Computed values

Calculations on ZrTaS$_{4}$ [C2/m] with r2SCAN+rVV10 yield a spectral width of the indefinite-permittivity range of 0.75 eV and an average interband ε₂ between 800 and 2500 nm of 1.3. With r2SCAN, we obtain for Cu5AuZn4 [P4/mmm] a spectral width of the indefinite-permittivity range of 0.00 eV and an average interband ε₂ between 800 and 2500 nm of 21.